crystal & space group & method & formation energy [eV per atom] \\
\hline
Ni3Sb4Y3 & I-43d & r2SCAN+rVV10 & -0.89 \\
InRu2Ta & Fm-3m & r²SCAN & -0.43 \\